Calculated properties

Task: estimate the r²SCAN result for Ca2Ag3Au [Cm] (remark: metallic, and in good metals electrons carry most of the heat).
Answer: bulk modulus divided by modulus of rigidity 3.58, compressional wave velocity 3.39 km/s, v_t 1.53 km/s, mean acoustic wave velocity 1.73 km/s, θ_D 181 K and theoretical minimum κ_L 0.45 W/(m·K)

Q: What does r²SCAN + spin-orbit coupling give for V4Co2N [Fd-3m]?
A: The magnetic polarization J (spin only) is 0.51 T.

Task: estimate the r²SCAN result for Na2LiRhH4 [Cmcm].
Answer: valence-band separation E_v1 − E_v2 0.00 eV

Task: estimate the r²SCAN result for Mg2Ni3Sn2 [R3m].
Answer: Drude plasma energy ħΩ_p 5.09 eV, rms Fermi velocity ⟨v_F²⟩^(1/2) 5.64 ×10⁵ m/s, product of resistivity and mean free path 11.9 ×10⁻¹⁶ Ω m², minimum plasma energy ħω_p 4.48 eV, largest principal value of ω_p 5.37 eV and product of bulk resistivity and mean free path (ρ_0λ) along the optimal axis 11.2 ×10⁻¹⁶ Ω m²

Q: What does r²SCAN give for ZrTi2O [Cmmm]?
A: The EFG V_zz (Zr) is 6.84 ×10²¹ V/m², the EFG asymmetry parameter η at the Zr site is 0.91, the modulus of the zirconium nuclear quadrupole coupling e²Qq/h is 29.1 MHz, the highest pure quadrupole resonance frequency of zirconium is 7.82 MHz, the EFG V_zz (Ti) is -2.27 ×10²¹ V/m² and the EFG asymmetry parameter η at the Ti site is 0.37.

Task: estimate the r²SCAN result for AgBF4 [Pnma].
Answer: enthalpy of formation -2.52 eV/atom

Q: What does r²SCAN+rVV10 give for Ga2NpF6 [P-3m1]?
A: The max. atomic-sphere spin moment m_s is 2.60 Bohr magnetons.

Task: estimate the r²SCAN result for GdYO2(OH)2 [Pm].
Answer: avg. Bader charge (Gd) 2.16 e, avg. Bader charge (Y) 2.24 e, avg. Bader charge (O) -1.38 e and avg. Bader charge (H) 0.55 e

Q: What does r²SCAN give for Mg8AgZn2 [C2/m]?
A: The silver 4d occupation number per atom is 9.9, the centroid of the occupied Ag 4d PDOS (E_F = 0) is -5.50 eV, the zinc 3d occupation number per atom is 10 and the centroid of the occupied Zn 3d PDOS (E_F = 0) is -7.61 eV.

Task: estimate the r²SCAN+U result for Ag3MnCl6 [P2_1/c].
Answer: nearest-neighbour bond length d(Mn–Cl) 2.47 Å and nearest-neighbour bond length d(Ag–Cl) 2.50 Å

Q: What does r²SCAN+rVV10 give for SmTmO3 [Pnma]?
A: The crystal density is 8.76 g/cm³ and the decomposition energy ΔE_d (compound minus competing phases) is 22 meV atom⁻¹.

Task: estimate the r²SCAN shifted to the HSE06 gap result for Na3Sc2(BO3)3 [R-3c].
Answer: n(0) 1.63, high-frequency dielectric constant 2.66, refractive index at 589 nm 1.65, Δn (long-wavelength limit) 0.028, birefringence at a wavelength of 589 nm 0.030 and V-number 46

As measured, unstrained Ca2Nb2O7 (phase not stated) has a refractive index of 2.16 (single crystal, middle principal value).
Q: What does HSE06+BSE give for Ca2Nb2O7 [C2/m] ((001) in-plane biaxial strain of -2%)?
A: The E_b (lowest direct exciton) is 1.529 eV, the first bright exciton energy E_X is 4.347 eV and the n(589 nm) with excitonic effects is 1.980.

Task: estimate the r²SCAN result for Ti2TaB6 [P6/mmm].
Answer: V/N 8.7 Å3/atom

Task: estimate the AMSET without the carriers' screening of phonons (r²SCAN's bands fitted to HSE06's, with spin-orbit coupling) result for PbSnS2 [P2_1/c] (temperature: 600, bands: hse06, carriers: electrons, doping: 19).
Answer: n-type Seebeck coefficient S (10¹⁹ cm⁻³, 600 K, AMSET) -326 uV/K, maximum n-type power factor at 600 K (AMSET) 13.8 μW/(cm K²), AMSET-calculated best-axis power factor (PF) at 600 K, maximized over electron concentration 32.3 μW/(cm K²), AMSET n-type PF_best/PF_worst at 600 K and the optimal doping for the best axis 7.8 and maximum figure of merit zT under electron doping at 600 K using an assumed lattice thermal conductivity 0.52

Q: What does r²SCAN give for Ta3Mo2 [I4/mmm]?
A: The enthalpy of formation is -0.17 eV/atom.